Simulation summary

At the DFT-r2SCAN level, Hf4C2Te (R-3m, no. 166) shows a Drude plasma frequency of 3.11 eV, an rms band velocity at the Fermi level of 3.62 ×10⁵ m/s, a ρλ of 20.5 ×10⁻¹⁶ Ω m², an ωp,min of 1.98 eV, an ωp,max of 3.54 eV and a ρλ along the most favorable axis of 17.1 ×10⁻¹⁶ Ω m².

At the DFT-r2SCAN level, Sc2PtGe2 (P4/mbm) shows a Drude plasma frequency of 2.14 eV, an rms band velocity at the Fermi level of 2.81 ×10⁵ m/s, a ρλ of 32.6 ×10⁻¹⁶ Ω m², an ωp,min of 1.81 eV, an ωp,max of 2.68 eV and a ρλ along the most favorable axis of 21.2 ×10⁻¹⁶ Ω m².

At the DFT-r2SCAN level, MnCuSb2 (P-3m1) shows a Drude plasma frequency of 4.69 eV, an rms band velocity at the Fermi level of 6.56 ×10⁵ m/s, a ρλ of 15.5 ×10⁻¹⁶ Ω m², an ωp,min of 4.10 eV, an ωp,max of 4.95 eV and a ρλ along the most favorable axis of 14.0 ×10⁻¹⁶ Ω m².

According to DFT-r2SCAN, BaAl2 (C2/m, no. 12) has a Drude plasma frequency of 3.17 eV, an rms band velocity at the Fermi level of 4.90 ×10⁵ m/s, a ρλ of 25.3 ×10⁻¹⁶ Ω m², an ωp,min of 2.36 eV, an ωp,max of 3.93 eV and a ρλ along the most favorable axis of 17.8 ×10⁻¹⁶ Ω m².

At the DFT-r2SCAN level, Cr4PuSe8 (R-3m, no. 166) shows a Drude plasma frequency of 0.49 eV, an rms band velocity at the Fermi level of 0.62 ×10⁵ m/s, a ρλ of 148 ×10⁻¹⁶ Ω m², an ωp,min of 0.41 eV, an ωp,max of 0.61 eV and a ρλ along the most favorable axis of 100 ×10⁻¹⁶ Ω m².

At the DFT-r2SCAN level, Rh2SiAs (Pmn2_1, no. 31) shows a Drude plasma frequency of 3.64 eV, an rms band velocity at the Fermi level of 7.00 ×10⁵ m/s, a ρλ of 26.4 ×10⁻¹⁶ Ω m², an ωp,min of 2.42 eV, an ωp,max of 4.89 eV and a ρλ along the most favorable axis of 14.7 ×10⁻¹⁶ Ω m².

At the DFT-r2SCAN level, LaRhAl4 (Pmma) shows a Drude plasma frequency of 2.15 eV, an rms band velocity at the Fermi level of 3.94 ×10⁵ m/s, a ρλ of 47.3 ×10⁻¹⁶ Ω m², an ωp,min of 2.03 eV, an ωp,max of 2.28 eV and a ρλ along the most favorable axis of 45.2 ×10⁻¹⁶ Ω m².

According to DFT-r2SCAN, Ca6AgIn5 (P2/m, no. 10) has a Drude plasma frequency of 5.01 eV, an rms band velocity at the Fermi level of 7.11 ×10⁵ m/s, a ρλ of 15.1 ×10⁻¹⁶ Ω m², an ωp,min of 4.43 eV, an ωp,max of 5.31 eV and a ρλ along the most favorable axis of 13.6 ×10⁻¹⁶ Ω m².

At the DFT-r2SCAN level, Y2GaSnGe (Pmmn) shows a Drude plasma frequency of 4.06 eV, an rms band velocity at the Fermi level of 5.80 ×10⁵ m/s, a ρλ of 18.6 ×10⁻¹⁶ Ω m², an ωp,min of 2.35 eV, an ωp,max of 5.07 eV and a ρλ along the most favorable axis of 12.9 ×10⁻¹⁶ Ω m².

At the DFT-r2SCAN level, ScPd4 (Imma, no. 74) shows a Drude plasma frequency of 4.05 eV, an rms band velocity at the Fermi level of 4.28 ×10⁵ m/s, a ρλ of 14.9 ×10⁻¹⁶ Ω m², an ωp,min of 3.06 eV, an ωp,max of 5.08 eV and a ρλ along the most favorable axis of 9.97 ×10⁻¹⁶ Ω m².

At the DFT-r2SCAN level, CaPt3P (P4/nmm, no. 129) shows a Drude plasma frequency of 3.66 eV, an rms band velocity at the Fermi level of 4.51 ×10⁵ m/s, a ρλ of 17.8 ×10⁻¹⁶ Ω m², an ωp,min of 3.37 eV, an ωp,max of 4.18 eV and a ρλ along the most favorable axis of 13.0 ×10⁻¹⁶ Ω m².

At the DFT-r2SCAN level, AgRhAsO6 (P-31c, no. 163) shows a Drude plasma frequency of 1.30 eV, an rms band velocity at the Fermi level of 1.33 ×10⁵ m/s, a ρλ of 42.9 ×10⁻¹⁶ Ω m², an ωp,min of 1.27 eV, an ωp,max of 1.36 eV and a ρλ along the most favorable axis of 41.4 ×10⁻¹⁶ Ω m².